r²SCAN+rVV10 gives I-42d SiO2(100) on Im-3m Fe(110) (remark: an idealized interface; this method failed its lab check) an inverse interfacial capacitance density in the static limit of -1.7 m²/F and a static EOT adder with relaxed ions of -0.6 Å.